Computed values

r²SCAN+rVV10 run on NaK2BP2 (C2/m) finished: electron density-of-states effective mass = 2.7 m_e, CB effective density of states at room temperature = 1.1e+20 per cm³, energy separation to the next conduction band = 0.21 eV, hole effective mass = 1.8 m_e, hole density-of-states effective mass = 2.5 m_e, effective valence band density of states (300 K) = 9.9e+19 per cm³
r²SCAN run on CoMnGe4 (I4/m), single arsenic impurity atom finished: E_sol(As) = 0.11 eV, As solution enthalpy at saturation = 0.64 eV, volume change per As solute atom = 1.3 Å^3
r²SCAN+rVV10 shifted to the HSE06 gap run on Bi2Mg4FrSb (P4/mmm) finished: refractive index in the long-wavelength limit = 3.05, clamped-ion dielectric permittivity ε(∞) = 9.31, refractive index at 589 nm = 3.69, Δn (long-wavelength limit) = 0.000, Δn at 589 nm = 0.037, direct optical absorption onset E_onset at 1 μm⁻¹ = 1.67 eV
HSE06 run on O₂Ti-B, terbium substitutional on titanium, Wyckoff position 4i (0.1, 0, 0.21) (remark: 4f levels left out) finished: trap level E_t − E_v (3+/-) = 1.19 eV, trap depth E_c − E_t (3+/-) = 3.19 eV
r²SCAN+rVV10 run on PdLa6Te5 (C2/m) finished: second-order elastic constant C11 = 94.3 GPa, second-order elastic constant C12 = 33.1 GPa, second-order elastic constant C13 = 47.3 GPa, second-order elastic constant C22 = 95.4 GPa, second-order elastic constant C23 = 46.6 GPa, second-order elastic constant C33 = 81.1 GPa
DD-RSH-CAM run on In2Te2Se (Cc), Te on Se's site finished: trap level E_t − E_v (+/0) = 0.20 eV, trap depth E_c − E_t (+/0) = 1.74 eV
r²SCAN run on BiBaKO4 (I4mm) finished: E_hull = 0.0 meV per atom, atomisation energy per atom = 4.20 eV/atom, crystallographic density D_x = 6.21 g/cc, E_form (SOC) = -1.770 eV/atom
GFN1-xTB (tight binding) run on Ga4P2AsSb (P3m1), +2% uniaxial strain along [1-100] finished: lowest zone-center optical phonon frequency (negative if imaginary) = 29.48 cm-1
r²SCAN run on In2Au3Sb (Cmcm) finished: main component V_zz of the EFG tensor at In = 3.58 ×10²¹ V/m², EFG asymmetry parameter η at the In site = 0.27, unsigned quadrupole coupling constant (QCC) of In = 66.8 MHz, highest zero-field quadrupole resonance frequency of the In nuclei = 11.1 MHz, main component V_zz of the EFG tensor at Sb = -8.32 ×10²¹ V/m², EFG asymmetry parameter η at the Sb site = 0.19
r²SCAN+rVV10 run on C14H8Cu2N6O (C2/c) finished: n(Cu 3d) per atom summed over filled states = 9.6, DOS-weighted average of E − E_VBM over occupied Cu 3d states = -1.01 eV, n(C 2p) per atom summed over filled states = 2.5, DOS-weighted average of E − E_VBM over occupied C 2p states = -5.99 eV, n(O 2p) per atom summed over filled states = 3.8, DOS-weighted average of E − E_VBM over occupied O 2p states = -7.76 eV
r²SCAN run on Ru2FeScC (P4/mmm) finished: incompressibility = 217 GPa
r²SCAN run on ZnNi2Ba2 (Immm) finished: real permittivity ε′ at 633 nm = -2.4, imaginary permittivity ε″ at 633 nm = 13
r²SCAN run on ZnFe14Ge (Cmmm) finished: main component V_zz of the EFG tensor at Zn = 3.96 ×10²¹ V/m², EFG asymmetry parameter η at the Zn site = 0.12, unsigned quadrupole coupling constant (QCC) of Zn = 11.7 MHz, highest zero-field quadrupole resonance frequency of the Zn nuclei = 3.50 MHz, main component V_zz of the EFG tensor at Ge = -1.81 ×10²¹ V/m², EFG asymmetry parameter η at the Ge site = 0.63
HSE06 run on LaIrCuZn (R3m) (remark: without LO-TO splitting) finished: top zone-centre optical mode = 221 cm-1
HSE06 run on Hf2N2Se (P63/mmc), Tb on Hf's site (remark: 4f levels left out) finished: trap level E_t − E_v (0/-) = 0.01 eV, trap depth E_c − E_t (0/-) = 1.46 eV
r²SCAN run on Ir7Sc4Ge6 (Im-3m) finished: F_vib(50 K) = 31 meV per atom, F_vib(100 K) = 28 meV per atom, F_vib(200 K) = 9 meV per atom, F_vib(298 K) = -20 meV per atom, F_vib(600 K) = -152 meV per atom, F_vib(1000 K) = -387 meV per atom